Simulation summary

DFT (PBEsol) predicts that In8CoTm2 in P4/mmm, tetragonal (remark: 4f moments left out) has a total magnetic moment per formula unit of 0.00 μB.
r²SCAN+rVV10 gives Sr5O4 in C2/m, monoclinic a magnetic moment of 0.00 μB/formula unit.
r2SCAN meta-GGA predicts that TaSc2N3 in Pnma, orthorhombic has a total magnetic moment of 0.00 μB per formula unit.
r2SCAN meta-GGA gives CdZnNi4O8 in I-4, tetragonal (remark: another spin order may be lower) a total magnetic moment per formula unit of 4.00 μB.
r2SCAN meta-GGA gives Tl2BeGeSb4 in I-4, tetragonal a total magnetic moment per formula unit of 0.00 μB.
r²SCAN+rVV10 gives Bi2AlNd in C2221, orthorhombic (remark: 4f moments left out) a magnetic moment of 0.00 μB/formula unit.
r²SCAN+rVV10 gives AuAgRb2I6 in C2/m, monoclinic a net magnetic moment of 0.00 μB per formula unit.
r2SCAN meta-GGA predicts that Ga3RuY in Pm-3m, cubic has a magnetic moment of 0.00 μB/formula unit.